First-principles data

Crystal  Symmetry  Method  E_form [eV atom⁻¹]
monoclinic SrAlGeN3  Cc  r2SCAN+rVV10  -1.1
trigonal Fe2SnGe  P-3m1  r2SCAN meta-GGA  0.0
tetragonal Rh4AgZn5  P4/mmm  r2SCAN meta-GGA  -0.4
trigonal HgZn2S2Te  P3m1  PET-OMAD-S (machine-learned potential)  -0.4